Computed values

Crystal, Space group, Case, Theory, Result, experiment
AlGaBAs3, #156, (11-20) in-plane biaxial strain of +2%, DFT (LDA), volume 20 Å³/atom, -
CsLiCdTe2, I-4m2, -, DD-r2SCANH with spin-orbit coupling, excess of the least direct gap over the band gap by DD-r2SCANH 0.00 eV, -
antifluorite Li2Te, -, -, PBEsol on HSE06 bands + SOC, electron mobility at 300 K (mean over directions) 125.6 cm²/(V s); hole mobility at 300 K (mean over directions) 49.35 cm²/(V s), -
NiCoTa2, #47, -, revPBE, density of states within about 0.2 eV of the Fermi level 0.984 states/eV per atom; mean Fermi velocity 3.988 10⁵ m/s, -
Au3RbSe2, #164, -, DFT-PBEsol, lowest optical phonon at the zone centre (negative if imaginary) 35.98 cm⁻¹, -
rock-salt CaS, Fm-3m, +1.6% biaxial strain in the (111) plane, DFT (LDA), computed smallest direct gap 2.847 eV, unstrained CaS (Fm-3m): smallest direct gap = 5.3 eV
cubic Laves phase Pd2Sr, -, -, DFT-PBEsol, density 8.483 g/cm³; mean distance to the nearest neighbour 2.908 Å; lattice constant a 7.778 Å; mean distance from the Pd site to its 6 nearest neighbours 2.750 Å, "density = 8.474 g/cm³ (Cu2Mg type (C15)), a = 7.8 Å (Cu2Mg type (C15), X-ray diffraction)"
elpasolite Cs2NaYBr6, Fm-3m, -, DFT-PBEsol, computed band gap 4.2 eV, -